Calculated properties

formula & symmetry & functional & remark & result \\
\hline
CaIn2 & P6_3/mmc & r2SCAN & - & phonon cut-off frequency ν_max 192 cm⁻¹; first moment of the normalized phonon density of states 120 cm⁻¹; θD (from mean phonon frequency) 231 K; width of the largest phonon bandgap 0 cm⁻¹; zero-point energy (ZPE) 22.4 meV per atom; heat capacity per unit mass at constant volume and 298 K 0.269 kJ/(kg K) \\
Sc3SbTe3 & I4_132 & r2SCAN+rVV10 & - & phonon cut-off frequency ν_max 257 cm⁻¹; first moment of the normalized phonon density of states 139 cm⁻¹; θD (from mean phonon frequency) 266 K; width of the largest phonon bandgap 16 cm⁻¹; zero-point energy (ZPE) 25.8 meV per atom; heat capacity per unit mass at constant volume and 298 K 0.261 kJ/(kg K) \\
elpasolite Cs2NaErCl6 & - & r2SCAN+rVV10 & - & phonon cut-off frequency ν_max 307 cm⁻¹; first moment of the normalized phonon density of states 125 cm⁻¹; θD (from mean phonon frequency) 239 K; width of the largest phonon bandgap 50 cm⁻¹; zero-point energy (ZPE) 23.2 meV per atom; heat capacity per unit mass at constant volume and 298 K 0.358 kJ/(kg K) \\
PtIn8O8 & Fm-3m & r2SCAN & - & phonon cut-off frequency ν_max 626 cm⁻¹; first moment of the normalized phonon density of states 273 cm⁻¹; θD (from mean phonon frequency) 524 K; width of the largest phonon bandgap 31 cm⁻¹; zero-point energy (ZPE) 50.8 meV per atom; heat capacity per unit mass at constant volume and 298 K 0.287 kJ/(kg K) \\
NiInCr4Se8 & F-43m & r2SCAN & may be too low, without LO-TO splitting & phonon cut-off frequency ν_max 291 cm⁻¹ \\
CaMnGe2O6 & C2/c & r2SCAN+U & - & phonon cut-off frequency ν_max 887 cm⁻¹; highest LO phonon frequency at Γ 866 cm⁻¹; first moment of the normalized phonon density of states 370 cm⁻¹; θD (from mean phonon frequency) 711 K; width of the largest phonon bandgap 157 cm⁻¹; zero-point energy (ZPE) 68.9 meV per atom \\
lithium potassium sulfate (KLiSO4) & P31c & r2SCAN & - & phonon cut-off frequency ν_max 1202 cm⁻¹; highest LO phonon frequency at Γ 1202 cm⁻¹; first moment of the normalized phonon density of states 457 cm⁻¹; θD (from mean phonon frequency) 876 K; width of the largest phonon bandgap 359 cm⁻¹; zero-point energy (ZPE) 84.9 meV per atom \\
RbSm2CuSe4 & Cmcm & r2SCAN+rVV10 & - & phonon cut-off frequency ν_max 216 cm⁻¹; highest LO phonon frequency at Γ 216 cm⁻¹; first moment of the normalized phonon density of states 121 cm⁻¹; θD (from mean phonon frequency) 232 K; width of the largest phonon bandgap 0 cm⁻¹; zero-point energy (ZPE) 22.5 meV per atom \\
Sr6Co(CN2)2N3 & P2_12_12 & r2SCAN & - & phonon cut-off frequency ν_max 2063 cm⁻¹; highest LO phonon frequency at Γ 2063 cm⁻¹; first moment of the normalized phonon density of states 368 cm⁻¹; θD (from mean phonon frequency) 707 K; width of the largest phonon bandgap 728 cm⁻¹; zero-point energy (ZPE) 68.5 meV per atom \\
Mn2CrTaO6 & R3 & r2SCAN+U & - & phonon cut-off frequency ν_max 798 cm⁻¹; highest LO phonon frequency at Γ 798 cm⁻¹; first moment of the normalized phonon density of states 348 cm⁻¹; θD (from mean phonon frequency) 667 K; width of the largest phonon bandgap 91 cm⁻¹; zero-point energy (ZPE) 64.7 meV per atom \\
Gd2GeCl2 & P-3m1 & r2SCAN+rVV10 & may be too low, without LO-TO splitting & phonon cut-off frequency ν_max 229 cm⁻¹ \\
Rb2TiP2 & Ibam & r2SCAN+rVV10 & - & phonon cut-off frequency ν_max 429 cm⁻¹; first moment of the normalized phonon density of states 167 cm⁻¹; θD (from mean phonon frequency) 321 K; width of the largest phonon bandgap 48 cm⁻¹; zero-point energy (ZPE) 31.2 meV per atom; heat capacity per unit mass at constant volume and 298 K 0.411 kJ/(kg K) \\
BaAu2S2 & I41/amd & r2SCAN+rVV10 & - & phonon cut-off frequency ν_max 362 cm⁻¹; highest LO phonon frequency at Γ 362 cm⁻¹; first moment of the normalized phonon density of states 150 cm⁻¹; θD (from mean phonon frequency) 287 K; width of the largest phonon bandgap 82 cm⁻¹; zero-point energy (ZPE) 27.8 meV per atom \\
dysprosium tungstate (Dy2W3O12) & C2/c & r2SCAN & - & phonon cut-off frequency ν_max 975 cm⁻¹; highest LO phonon frequency at Γ 975 cm⁻¹; first moment of the normalized phonon density of states 384 cm⁻¹; θD (from mean phonon frequency) 736 K; width of the largest phonon bandgap 120 cm⁻¹; zero-point energy (ZPE) 71.4 meV per atom \\
BaRhAsO6 & P312 & r2SCAN & - & phonon cut-off frequency ν_max 713 cm⁻¹; highest LO phonon frequency at Γ 702 cm⁻¹; first moment of the normalized phonon density of states 375 cm⁻¹; θD (from mean phonon frequency) 720 K; width of the largest phonon bandgap 37 cm⁻¹; zero-point energy (ZPE) 69.8 meV per atom \\
ordered Sc2Se2.5S0.5 & C2/m & r2SCAN & may be too low, without LO-TO splitting & phonon cut-off frequency ν_max 324 cm⁻¹ \\